Calculations on NbTa₂S₂ in Aem2 with r2SCAN+rVV10 yield a conventional cell volume of 730.8 Å³ and a number of formula units Z of 8.
With r2SCAN meta-GGA, we obtain for CrMnRbSe₂ in I-4m2 a conventional cell volume (10 atoms) of 249.4 Å³.
With DFT (PBEsol), we obtain for GeSi₇ in P-43m a conventional cell volume of 163.5 Å³ and a number of atoms in the cell of 8.
With r2SCAN meta-GGA, we obtain for Ga₃In₂ in R-3m a conventional cell volume (hexagonal axes) of 326.7 Å³ and a number of formula units Z of 3.